{"formula": "yttrium copper tin silicide (Y3Cu4Sn2Si2)", "sg": "Immm", "xc": "r²SCAN", "PDOS(EF) of yttrium 4d orbitals per eV per atom of Y": 0.38, "PDOS(EF) of copper 3d orbitals per eV per atom of Cu": 0.068, "PDOS(EF) of tin 5s orbitals per eV per atom of Sn": 0.015, "PDOS(EF) of tin 5p orbitals per eV per atom of Sn": 0.24, "PDOS(EF) of silicon 3p orbitals per eV per atom of Si": 0.10}